Calculated properties

Q: What does DFT-r2SCAN give for SnMg2S4 in Pnma, no. 62?
A: The cell volume (Z = 4) is 612.4 Å³ and the volume per atom is 21.87 Å³.